At the DFT-r2SCAN level, ZrBi intermetallic (P4/nmm, No. 129) shows a cell volume (Z = 2) of 103.5 Å³. According to r2SCAN+rVV10, CsIn3Cl8 (cesium indium chloride) (P-3m1, No. 164) has a cell volume V (Z = 1) of 494.4 Å³. At the DFT-r2SCAN level, Zr2Pd2In (P4/mbm) shows a unit cell volume of 193.3 Å³, a number of formula units Z of 2 and a volume per atom of 19.33 Å³. At the DFT-PBEsol level, orthorhombic zinc germanium nitride shows a conventional cell volume of 182.2 Å³ and a number of formula units Z of 4. According to HSE06+D3, Al2MgSe2S2 (R-3m, No. 166) has a unit cell volume (hexagonal axes) of 451.3 Å³ and a number of atoms in the cell of 21. At the r2SCAN+U+rVV10 level, Cu2MnBr6 (C2/c) shows a unit cell volume (36 atoms) of 906.5 Å³. According to DFT-r2SCAN, ZrLi2SO6 (R3, No. 146) has a unit cell volume (hexagonal axes, Z = 3) of 275.2 Å³. At the DFT-PBEsol level, Hg3PSb (Pmm2) shows a volume of the conventional unit cell of 134.3 Å³ and a number of formula units Z of 1. According to DFT-HSE06, Ti4WPd3 intermetallic (P4/mmm, No. 123) has a unit cell volume (Z = 1) of 125.1 Å³. According to PET-OMAD-S+D3(BJ) (machine-learned potential), Mo4S3Se2Te3 (Pm) has a unit cell volume of 232.9 Å³ and a number of atoms in the cell of 12. According to DFT-r2SCAN, V3GaC2 (vanadium gallium carbide) (P63/mmc, No. 194) has a volume of the unit cell of 129.8 Å³ and a number of atoms in the cell of 12. At the DFT-r2SCAN level, Ca5Ag2Si2 (Cmce) shows a volume of the unit cell of 956.9 Å³ and a number of atoms in the cell of 36. At the DFT-PBEsol level, Ba4As2Se (Fd-3m, No. 227) shows a conventional cell volume (56 atoms) of 2475 Å³ and a volume per atom of 44.20 Å³. According to rigid-ion Morse (force field), ilmenite-type calcium stannate has a volume of the unit cell (hexagonal axes) of 401.2 Å³, a number of formula units Z of 6 and a volume per atom of 13.37 Å³. According to DFT-r2SCAN, Al3C (aluminum carbide) (P21/c, No. 14) has a conventional cell volume (64 atoms) of 883.8 Å³ and a volume per atom of 13.81 Å³. According to MACE-MPA-0 (machine-learned potential), HgMg2S2Se (P3m1, No. 156) has a unit cell volume of 154.6 Å³, a number of formula units Z of 1 and a volume per atom of 25.76 Å³. According to DFT-r2SCAN, InGaZnO4 (IGZO) (R3m, No. 160) has a volume of the unit cell (hexagonal axes, 21 atoms) of 244.5 Å³. At the MACE-MPA-0 (machine-learned potential) level, LaPtAsO (P4/nmm) shows a conventional cell volume (Z = 2) of 145.5 Å³. According to DFT-r2SCAN, Y6Al2CN (P4/mmm) has a unit-cell volume of 225.0 Å³, a number of formula units Z of 1 and a volume per atom of 22.50 Å³. At the SevenNet-0 (machine-learned potential) level, Ba2FeTaO6 (barium iron tantalate) (P4/mmm, No. 123) (remark: not the ground state) shows a volume of the conventional unit cell (10 atoms) of 139.2 Å³. According to DFT-HSE06, Ba4AsBr4Cl (Immm, No. 71) has a cell volume V of 795.8 Å³, a number of atoms in the cell of 20 and a volume per atom of 39.79 Å³. According to r2SCAN+rVV10, Li2Ca3Zn2P4 (lithium calcium zinc phosphide) (P-3m1, No. 164) has a unit cell volume of 208.0 Å³ and a number of formula units Z of 1. According to DFT-r2SCAN, GdCuAs2 (gadolinium copper arsenide) (P4/nmm, No. 129) has a unit cell volume (8 atoms) of 152.2 Å³ and a volume per atom of 19.02 Å³. According to r2SCAN+SOC, AuMgSrSiGe (C2221, No. 20) has a unit-cell volume of 419.6 Å³ and a number of atoms in the cell of 20.